Calculated properties

YBiSe3 (yttrium bismuth selenide) (space group P21/m, #11) / HSE06 with spin–orbit coupling / σ/τ (undoped, best-conducting axis, 600 K) 0.00028 ×10¹⁸ per Ω m s / σ/τ (undoped, best-conducting axis, 900 K) 0.012 ×10¹⁸ per Ω m s / second-largest eigenvalue of the σ/τ tensor at zero doping and 600 K 0.00022 ×10¹⁸ per Ω m s / second-largest eigenvalue of the σ/τ tensor at zero doping and 900 K 0.012 ×10¹⁸ per Ω m s / intrinsic conductivity per relaxation time σ/τ at 600 K along the least conductive axis 6.8e-05 ×10¹⁸ per Ω m s / intrinsic conductivity per relaxation time σ/τ at 900 K along the least conductive axis 0.0036 ×10¹⁸ per Ω m s
Ge4TeSe3 (space group R3m, #160) / HSE06 with spin–orbit coupling / σ_aa/τ at zero doping and T = 300 K 0.026 ×10¹⁸ per Ω m s / σ_aa/τ at zero doping and T = 600 K 0.54 ×10¹⁸ per Ω m s / σ_aa/τ at zero doping and T = 900 K 2.0 ×10¹⁸ per Ω m s / σ_cc/τ at zero doping and T = 300 K 0.031 ×10¹⁸ per Ω m s / σ_cc/τ at zero doping and T = 600 K 0.62 ×10¹⁸ per Ω m s / σ_cc/τ at zero doping and T = 900 K 2.2 ×10¹⁸ per Ω m s
Ti2TeSe6 (space group C2/m, #12) / HSE06 with spin–orbit coupling / relaxation-time-normalized electrical conductivity of the undoped crystal at 300 K 0.0016 ×10¹⁸ per Ω m s / relaxation-time-normalized electrical conductivity of the undoped crystal at 600 K 0.17 ×10¹⁸ per Ω m s / relaxation-time-normalized electrical conductivity of the undoped crystal at 900 K 1.1 ×10¹⁸ per Ω m s
Ba2Cu2ThS5 (barium copper thorium sulfide) (space group C2/m, #12) / HSE06 with spin–orbit coupling / relaxation-time-normalized electrical conductivity of the undoped crystal at 900 K 0.00016 ×10¹⁸ per Ω m s
Ni2W(CN)8 (space group I4/mcm) / r²SCAN with spin–orbit coupling (remark: The undoped crystal's own electrons and holes change the coefficient by 10 μV/K or more up to 10¹⁸ per cm³ at 900 K, and the second set's often at heavier doping and lower temperature too. Those values hang on the gap, and on giving electrons and holes the same relaxation time. r2SCAN usually makes a gap too narrow) / relaxation-time-normalized electrical conductivity of the undoped crystal at 600 K 5e-05 ×10¹⁸ per Ω m s / relaxation-time-normalized electrical conductivity of the undoped crystal at 900 K 0.0031 ×10¹⁸ per Ω m s
PdAu2F6 (palladium gold fluoride) (space group P-1, #2) / r²SCAN with spin–orbit coupling (remark: The undoped crystal's own electrons and holes change the coefficient by 10 μV/K or more up to 10²⁰ per cm³ at 600 K and up to 10²¹ at 900 K, and the second set's often at heavier doping and lower temperature too. Those values, of which some even have their sign reversed, hang on the gap, and on giving electrons and holes the same relaxation time. r2SCAN usually makes a gap too narrow. HSE06 gives these bands a gap of 1.90 eV; The holes are so heavy that they may hop rather than move in bands, which the calculation assumes) / intrinsic conductivity per relaxation time σ/τ at 300 K along the least conductive axis 9e-05 ×10¹⁸ per Ω m s / intrinsic conductivity per relaxation time σ/τ at 600 K along the least conductive axis 0.026 ×10¹⁸ per Ω m s / intrinsic conductivity per relaxation time σ/τ at 900 K along the least conductive axis 0.17 ×10¹⁸ per Ω m s
tetragonal tungsten disilicide / HSE06 with spin–orbit coupling / σ_aa/τ at zero doping and T = 300 K 140 ×10¹⁸ per Ω m s / σ_aa/τ at zero doping and T = 600 K 140 ×10¹⁸ per Ω m s / σ_aa/τ at zero doping and T = 900 K 140 ×10¹⁸ per Ω m s / σ_cc/τ at zero doping and T = 300 K 160 ×10¹⁸ per Ω m s / σ_cc/τ at zero doping and T = 600 K 160 ×10¹⁸ per Ω m s / σ_cc/τ at zero doping and T = 900 K 160 ×10¹⁸ per Ω m s
ErNiBC (space group P4/nmm, #129) / r²SCAN with spin–orbit coupling (remark: The undoped crystal's own electrons and holes change the coefficient by 10 μV/K or more up to 10²¹ per cm³ at 300 K, up to 10²¹ at 600 K and up to 10²¹ at 900 K, and the second set's often at heavier doping and lower temperature too. Those values, of which some even have their sign reversed, hang on the overlap, and on giving electrons and holes the same relaxation time. r2SCAN can close a real gap) / relaxation-time-normalized electrical conductivity of the undoped crystal at 300 K 260 ×10¹⁸ per Ω m s / relaxation-time-normalized electrical conductivity of the undoped crystal at 600 K 250 ×10¹⁸ per Ω m s / relaxation-time-normalized electrical conductivity of the undoped crystal at 900 K 250 ×10¹⁸ per Ω m s
AgCu3In4Te8 (space group P1) / HSE06 with spin–orbit coupling / σ/τ (undoped, best-conducting axis, 600 K) 0.0020 ×10¹⁸ per Ω m s / σ/τ (undoped, best-conducting axis, 900 K) 0.040 ×10¹⁸ per Ω m s / second-largest eigenvalue of the σ/τ tensor at zero doping and 600 K 0.0019 ×10¹⁸ per Ω m s / second-largest eigenvalue of the σ/τ tensor at zero doping and 900 K 0.039 ×10¹⁸ per Ω m s / intrinsic conductivity per relaxation time σ/τ at 600 K along the least conductive axis 0.0017 ×10¹⁸ per Ω m s / intrinsic conductivity per relaxation time σ/τ at 900 K along the least conductive axis 0.035 ×10¹⁸ per Ω m s
TmIr3B2 (thulium iridium boride) (space group P6/mmm, #191) / r²SCAN with spin–orbit coupling (remark: The undoped crystal's own electrons and holes change the coefficient by 10 μV/K or more up to 10²¹ per cm³ at 300 K, up to 10²¹ at 600 K and up to 10²¹ at 900 K, and the second set's often at heavier doping and lower temperature too. Those values, of which some even have their sign reversed, hang on the overlap, and on giving electrons and holes the same relaxation time. r2SCAN can close a real gap. In the DFT code and without spin-orbit coupling, HSE06 gives these bands no gap) / σ_aa/τ at zero doping and T = 300 K 190 ×10¹⁸ per Ω m s / σ_aa/τ at zero doping and T = 600 K 180 ×10¹⁸ per Ω m s / σ_aa/τ at zero doping and T = 900 K 180 ×10¹⁸ per Ω m s / σ_cc/τ at zero doping and T = 300 K 680 ×10¹⁸ per Ω m s / σ_cc/τ at zero doping and T = 600 K 710 ×10¹⁸ per Ω m s / σ_cc/τ at zero doping and T = 900 K 720 ×10¹⁸ per Ω m s
NaCl-type dysprosium phosphide / DFT-HSE06 / relaxation-time-normalized electrical conductivity of the undoped crystal at 300 K 67 ×10¹⁸ per Ω m s / relaxation-time-normalized electrical conductivity of the undoped crystal at 600 K 69 ×10¹⁸ per Ω m s / relaxation-time-normalized electrical conductivity of the undoped crystal at 900 K 72 ×10¹⁸ per Ω m s
Cd2TeS (space group I-42d) / r²SCAN with spin–orbit coupling / relaxation-time-normalized electrical conductivity of the undoped crystal at 600 K 7.1e-05 ×10¹⁸ per Ω m s / relaxation-time-normalized electrical conductivity of the undoped crystal at 900 K 0.0052 ×10¹⁸ per Ω m s